Simulation summary

Task: estimate the r2SCAN and PBEsol+U result for monoclinic MnSc2Se2S2 (space group Cm).
Answer: longitudinal e_max 0.15 C/m2, maximum longitudinal piezoelectric strain coefficient 2.6 pC/N, maximum shear piezoelectric charge constant 5.2 pC/N, magnitude of the hydrostatic piezoelectric coefficient dh 0.9 pC/N, highest longitudinal piezoelectric coefficient g 15.7 mV m/N and highest thickness coupling coefficient k_t² 0.1 %

Task: estimate the r2SCAN+rVV10 and r2SCAN result for hexagonal Sr4OBr6 (space group P63mc).
Answer: longitudinal e_max 0.16 C/m2, maximum longitudinal piezoelectric strain coefficient 4.3 pC/N, maximum shear piezoelectric charge constant 5.2 pC/N, magnitude of the hydrostatic piezoelectric coefficient dh 0.9 pC/N, highest longitudinal piezoelectric coefficient g 61.6 mV m/N and highest thickness coupling coefficient k_t² 0.6 %

Q: What does r²SCAN give for orthorhombic NiGeS (space group Pca21)?
A: The longitudinal e_max is 0.16 C/m2, the maximum longitudinal piezoelectric strain coefficient is 0.8 pC/N, the maximum shear piezoelectric charge constant is 2.4 pC/N, the magnitude of the hydrostatic piezoelectric coefficient dh is 1.1 pC/N, the highest longitudinal piezoelectric coefficient g is 3.1 mV m/N and the highest thickness coupling coefficient k_t² is 0.0 %.

Task: estimate the r²SCAN result for tetragonal BeGeN2 (space group I-42d).
Answer: longitudinal e_max 0.08 C/m2, maximum longitudinal piezoelectric strain coefficient 0.2 pC/N, maximum shear piezoelectric charge constant 0.5 pC/N, magnitude of the hydrostatic piezoelectric coefficient dh 0.0 pC/N, highest longitudinal piezoelectric coefficient g 2.3 mV m/N and highest thickness coupling coefficient k_t² 0.0 %

Task: estimate the PBEsol+U result for triclinic AgBiFe2O6(O2) (space group P1).
Answer: longitudinal e_max 2.73 C/m2, maximum longitudinal piezoelectric strain coefficient 30.0 pC/N, maximum shear piezoelectric charge constant 50.4 pC/N, magnitude of the hydrostatic piezoelectric coefficient dh 13.9 pC/N, highest longitudinal piezoelectric coefficient g 79.6 mV m/N and highest thickness coupling coefficient k_t² 17.3 %

Q: What does r2SCAN+rVV10 and r2SCAN give for triclinic Ca2Bi10O17 (space group P1)?
A: The longitudinal e_max is 1.58 C/m2, the highest thickness coupling coefficient k_t² is 6.9 %, the highest electromechanical coupling k² in the thickness-shear mode is 4.1 % and the maximum e31,f is 0.88 C/m2.

Q: What does r²SCAN give for trigonal La6MgSn2S14 (space group P3)?
A: The longitudinal e_max is 1.31 C/m2, the maximum longitudinal piezoelectric strain coefficient is 42.9 pC/N, the maximum shear piezoelectric charge constant is 47.9 pC/N, the magnitude of the hydrostatic piezoelectric coefficient dh is 6.5 pC/N, the highest longitudinal piezoelectric coefficient g is 159 mV m/N and the highest thickness coupling coefficient k_t² is 10.8 %.

Q: What does r²SCAN give for orthorhombic Mg2(PO4)Cl (space group Pna21)?
A: The longitudinal e_max is 0.60 C/m2, the maximum longitudinal piezoelectric strain coefficient is 5.8 pC/N, the maximum shear piezoelectric charge constant is 12.3 pC/N, the magnitude of the hydrostatic piezoelectric coefficient dh is 4.1 pC/N, the highest longitudinal piezoelectric coefficient g is 77.6 mV m/N and the highest thickness coupling coefficient k_t² is 3.7 %.

Task: estimate the r²SCAN result for hexagonal BaPtO3 (barium platinate) (space group P63mc).
Answer: longitudinal e_max 1.36 C/m2, maximum longitudinal piezoelectric strain coefficient 15.2 pC/N, maximum shear piezoelectric charge constant 31.6 pC/N, magnitude of the hydrostatic piezoelectric coefficient dh 15.3 pC/N, highest longitudinal piezoelectric coefficient g 119 mV m/N and highest thickness coupling coefficient k_t² 6.7 %

Q: What does r²SCAN give for tetragonal PtGaTaO6 (space group P42nm)?
A: The longitudinal e_max is 0.49 C/m2, the maximum longitudinal piezoelectric strain coefficient is 1.4 pC/N, the maximum shear piezoelectric charge constant is 1.4 pC/N, the magnitude of the hydrostatic piezoelectric coefficient dh is 0.5 pC/N, the highest longitudinal piezoelectric coefficient g is 8.0 mV m/N and the highest thickness coupling coefficient k_t² is 0.3 %.

Task: estimate the r2SCAN+rVV10 and r2SCAN result for trigonal GaGeAsSe (space group P3m1).
Answer: longitudinal e_max 0.16 C/m2, maximum longitudinal piezoelectric strain coefficient 2.1 pC/N, maximum shear piezoelectric charge constant 3.7 pC/N, magnitude of the hydrostatic piezoelectric coefficient dh 1.3 pC/N, highest longitudinal piezoelectric coefficient g 21.4 mV m/N and highest thickness coupling coefficient k_t² 0.3 %

Q: What does r2SCAN+rVV10 and r2SCAN give for orthorhombic KCu2TaSe4 (space group Ama2)?
A: The longitudinal e_max is 0.31 C/m2, the magnitude of the hydrostatic piezoelectric coefficient dh is 1.7 pC/N and the highest longitudinal piezoelectric coefficient g is 132 mV m/N.

Task: estimate the r2SCAN+U and HSE06 result for cubic ZnMnFe4O8 (space group F-43m).
Answer: longitudinal e_max 0.15 C/m2, maximum longitudinal piezoelectric strain coefficient 0.9 pC/N, maximum shear piezoelectric charge constant 1.5 pC/N, magnitude of the hydrostatic piezoelectric coefficient dh 0.0 pC/N, highest longitudinal piezoelectric coefficient g 6.2 mV m/N and highest thickness coupling coefficient k_t² 0.1 %

Task: estimate the r²SCAN result for monoclinic Ag2TeS3 (space group Cc).
Answer: longitudinal e_max 0.74 C/m2, maximum longitudinal piezoelectric strain coefficient 40.0 pC/N, maximum shear piezoelectric charge constant 55.8 pC/N, magnitude of the hydrostatic piezoelectric coefficient dh 24.5 pC/N, highest longitudinal piezoelectric coefficient g 339 mV m/N and highest thickness coupling coefficient k_t² 15.8 %

Q: What does r²SCAN give for hexagonal Sm3CuSiS7 (space group P63)?
A: The longitudinal e_max is 0.92 C/m2, the maximum longitudinal piezoelectric strain coefficient is 15.2 pC/N, the maximum shear piezoelectric charge constant is 18.4 pC/N, the magnitude of the hydrostatic piezoelectric coefficient dh is 1.3 pC/N, the highest longitudinal piezoelectric coefficient g is 94.2 mV m/N and the highest thickness coupling coefficient k_t² is 5.3 %.

Q: What does r2SCAN+rVV10 and r2SCAN give for rhombohedral SnGe4Te4Se (space group R3m)?
A: The longitudinal e_max is 2.92 C/m2, the maximum longitudinal piezoelectric strain coefficient is 83.8 pC/N, the maximum shear piezoelectric charge constant is 161 pC/N, the magnitude of the hydrostatic piezoelectric coefficient dh is 40.9 pC/N, the highest longitudinal piezoelectric coefficient g is 134 mV m/N and the highest thickness coupling coefficient k_t² is 23.4 %.